- Ga1 In7 Se7 Zr1 (#156): vdW-DF-C09 conventional cell volume (Z = 1) 444.7 Å³, volume per atom 27.80 Å³
- Ba1 Ga1 Si1 (#194): DFT (r2SCAN) conventional cell volume 320.5 Å³, number of formula units Z 4
- L12 titanium trialuminide: LAK conventional cell volume 62.53 Å³, number of formula units Z 1
- Al2 Ba3 Ge4 (#12): DFT (r2SCAN) conventional cell volume 509.4 Å³, number of atoms in the cell 18, volume per atom 28.30 Å³